Simulation summary

Within r²SCAN+rVV10 with HSE06 band edges, the cubic GaAs (110)/cubic ZnSe (110) heterointerface (remark: this method missed its lab check) is found to have a conduction offset (film less substrate) of -0.01 eV. As measured, the interface of GaAs with ZnSe has a conduction band offset of 0.05 eV (in size, crystalline ZnSe on GaAs(100), photoemission).
Within r²SCAN+rVV10, I-42d CuGaSe2(110) on Fd-3m Si(110) (remark: this method missed its lab check) is found to have a conduction offset (film less substrate) of -0.24 eV.